Simulation summary

NdAuPb [P63/mmc] | DFT-r2SCAN | plasma frequency: 2.62 eV | rms Fermi velocity: 4.29 ×10⁵ m/s | resistivity times mean free path: 35.8 ×10⁻¹⁶ Ω m² | lowest plasma frequency: 1.74 eV | highest plasma frequency: 2.96 eV | resistivity times mean free path along best axis: 30.3 ×10⁻¹⁶ Ω m²
6H-SiC(000-1) covered by TiAl<sub>2</sub> | DFT-r2SCAN | interface energy: 1.59 J/m²
Ga<sub>5</sub>Ti<sub>4</sub>Zn [P4/m] | DFT-r2SCAN | formation energy: -0.5 eV per atom
zinc-blende InP [F-43m], interstitial As, in the growth that favours it most | r2SCAN+rVV10 with HSE06 band edges (remark: further charges may be stable) | formation energy with Fermi level at valence band top (charge +3): 1.90 eV | formation energy with Fermi level at valence band top (charge +2): 2.15 eV | formation energy with Fermi level at valence band top (charge +1): 2.32 eV | formation energy with Fermi level at valence band top (charge 0): 3.20 eV | formation energy with Fermi level at valence band top (charge -1): 4.50 eV | formation energy with Fermi level at valence band top (charge -2): 6.75 eV